First-principles data

[MACE-MPA-0 (machine-learned potential)] Ta₃GeO₈ (I4̄2m): unit cell volume = 279.1 Å³, number of atoms in the cell = 24
[PET-MAD-S 1.6 (machine-learned potential)] fcc indium metal: volume of the conventional unit cell (4 atoms) = 104.0 Å³